Simulation summary

## AuSn₃ (space group I4̄2m, no. 121)
r2SCAN meta-GGA results
states at the Fermi level per eV per atom of its element (Au 5d): 0.081
states at the Fermi level per eV per atom of its element (Sn 5s): 0.069
states at the Fermi level per eV per atom of its element (Sn 5p): 0.41

## CrRhAs₂ (space group Pmn2₁, no. 31)
r2SCAN meta-GGA results
states at the Fermi level per eV per atom of its element (Cr 3d): 0.52
states at the Fermi level per eV per atom of its element (Rh 4d): 0.48
states at the Fermi level per eV per atom of its element (As 4s): 0.045
states at the Fermi level per eV per atom of its element (As 4p): 0.18

## TaV₂Mo₆ (space group P1̄, no. 2)
r2SCAN meta-GGA results
states at the Fermi level per eV per atom of its element (Ta 5d): 0.37
states at the Fermi level per eV per atom of its element (V 3d): 0.67
states at the Fermi level per eV per atom of its element (Mo 4d): 0.38

## Sc₄ZnSnN₂ (space group P6̄m2, no. 187)
r2SCAN meta-GGA results
states at the Fermi level per eV per atom of its element (Sc 3d): 0.88
states at the Fermi level per eV per atom of its element (Zn 3d): 0.015
states at the Fermi level per eV per atom of its element (Sn 5s): 0.023
states at the Fermi level per eV per atom of its element (Sn 5p): 0.21
states at the Fermi level per eV per atom of its element (N 2p): 0.055

## SrCoZnP (space group P4/nmm, no. 129)
r2SCAN+rVV10 results
states at the Fermi level per eV per atom of its element (Sr 4d): 0.44
states at the Fermi level per eV per atom of its element (Co 3d): 0.57
states at the Fermi level per eV per atom of its element (Zn 3d): 0.006
states at the Fermi level per eV per atom of its element (P 3p): 0.27

## MnFe6B2 (space group Immm)
r2SCAN meta-GGA results
states at the Fermi level per eV per atom of its element (Mn 3d): 0.47
states at the Fermi level per eV per atom of its element (Fe 3d): 0.56
states at the Fermi level per eV per atom of its element (B 2p): 0.15

## Ni2IrPd (space group R-3m)
r2SCAN meta-GGA results
states at the Fermi level per eV per atom of its element (Ni 3d): 0.71
states at the Fermi level per eV per atom of its element (Ir 5d): 0.72
states at the Fermi level per eV per atom of its element (Pd 4d): 0.55

## CoPt₆Zn₅ (space group Immm, no. 71)
r2SCAN meta-GGA results
states at the Fermi level per eV per atom of its element (Co 3d): 0.54
states at the Fermi level per eV per atom of its element (Pt 5d): 0.21
states at the Fermi level per eV per atom of its element (Zn 3d): 0.010

## Lu₃Be₂Si₄ (space group C2/m, no. 12)
r2SCAN meta-GGA results
states at the Fermi level per eV per atom of its element (Lu 5d): 0.44
states at the Fermi level per eV per atom of its element (Lu 4f): 0.003
states at the Fermi level per eV per atom of its element (Si 3p): 0.089

## NbV5Ir2 (space group P-4m2)
r2SCAN meta-GGA results
states at the Fermi level per eV per atom of its element (Nb 4d): 0.33
states at the Fermi level per eV per atom of its element (V 3d): 0.57
states at the Fermi level per eV per atom of its element (Ir 5d): 0.21

## SrIrIn₃ (space group Pnma, no. 62)
r2SCAN meta-GGA results
states at the Fermi level per eV per atom of its element (Sr 4d): 0.46
states at the Fermi level per eV per atom of its element (Ir 5d): 0.57
states at the Fermi level per eV per atom of its element (In 5s): 0.051
states at the Fermi level per eV per atom of its element (In 5p): 0.41

## Ca₂ScInO (space group P4/mmm, no. 123)
r2SCAN meta-GGA results
states at the Fermi level per eV per atom of its element (Ca 3d): 0.11
states at the Fermi level per eV per atom of its element (Sc 3d): 0.32
states at the Fermi level per eV per atom of its element (In 5s): 0.003
states at the Fermi level per eV per atom of its element (In 5p): 0.090
states at the Fermi level per eV per atom of its element (O 2p): 0.001